compound & space group & functional & result \\
\hline
GaSbO$_4$ & P2$_1$2$_1$2 & a calculation of effective masses (r2SCAN on HSE06's structure, without spin-orbit coupling) & hole mass in the lightest direction 5.15 mₑ; hole mass in the heaviest direction 11.73 mₑ; holes' distance to the next band at their edge 0.10 eV; electrons' least distance to the next band, among the states near their edge 4.24 eV; holes' least distance to the next band, among the states near their edge 0.00 eV \\
Cd$_4$Mn$_2$Ba$_3$Sb$_6$ & C2/m & r2SCAN+rVV10 & hole mass in the lightest direction 0.14 mₑ; hole mass in the heaviest direction 1.00 mₑ; density-of-states mass of the holes 0.39 mₑ; holes' distance to the next band at their edge 0.09 eV; holes' least distance to the next band, among the states near their edge 0.01 eV; distance from the holes' edge to the other spin's 0.00 eV \\